Calculated properties

| formula | symmetry | theory | states at the Fermi level [per eV per atom] |
|---|---|---|---|
| Ti2Mn12P7 | P-6 | r2SCAN | 0.58 |
| orthorhombic FeCo5Ni12 | Cmmm | r2SCAN | 0.79 |
| monoclinic Ta3Fe | P21/m | r2SCAN | 0.60 |
| tetragonal Mg3ZrPd4 | P4/mmm | r2SCAN | 0.54 |
| orthorhombic Cr2Ni6Rh | Fmmm | r2SCAN | 1.04 |
| tetragonal Mg4AuZn | I422 | r2SCAN | 0.30 |
| tetragonal BaMgPdSn2 | I-4m2 | r2SCAN | 0.39 |
| tetragonal Mg2Rh5PdB2 | P4/mbm | r2SCAN | 0.64 |
| TiCo6Sn6 | P6/mmm | r2SCAN | 0.40 |
| tetragonal LaZrSb | P4/nmm | r2SCAN+rVV10 | 0.54 |
| tetragonal CeNiGa6 | P4/mmm | r2SCAN | 0.38 |
| Y2Pt4Zn3Ga | P-4m2 | r2SCAN | 0.46 |
| Sc3TiFe8 | R3m | r2SCAN | 0.25 |
| monoclinic Ba3Rh2In | P21/c | r2SCAN | 0.47 |
| Zr2TiPd4P4 | Pm | r2SCAN | 0.12 |
| Ti2CuSn | P4/mmm | r2SCAN | 0.28 |
| Ti4ZnC2 | Cmcm | r2SCAN | 0.47 |
| TiAl3-type HfGa3 | - | r2SCAN | 0.24 |
| rhombohedral Ba2IrAl2 | R-3m | r2SCAN | 0.57 |
| rhombohedral Sr2Mg3Au6 | R-3c | r2SCAN | 0.35 |
| orthorhombic DyFeC2 | Amm2 | r2SCAN | 0.14 |
| monoclinic Zr3Ti2 | C2/c | r2SCAN | 0.85 |
| BaPt2Cu | R3m | r2SCAN | 0.72 |
| ZrNi2In5 | I4/mmm | r2SCAN | 0.39 |
| tetragonal Ba4Pd2Pt | I-42d | r2SCAN | 0.44 |
| trigonal CaAg8Bi3 | P3m1 | r2SCAN | 0.29 |
| hexagonal LaNi3In2 | P-62m | r2SCAN | 0.82 |
| orthorhombic AgAuZn3 | Pnma | r2SCAN | 0.24 |
| Zr4Co2Zn5 | P2/m | r2SCAN | 0.62 |
| orthorhombic LaRhHg | Cmcm | r2SCAN | 0.50 |
| hexagonal Ho5Sb3 | P63/mcm | r2SCAN+rVV10 | 0.67 |
| tetragonal LaCr4N4 | I4/m | r2SCAN | 0.18 |